Ir₅Ti₂Hf [Amm2, No. 38], (111)-oriented surface, sites: 2 by the study of adsorption in the RPA (on RPBE's orbitals and structures) => energy of on-top CO relative to the most favourable alternative site in the random-phase approximation 0.74 eV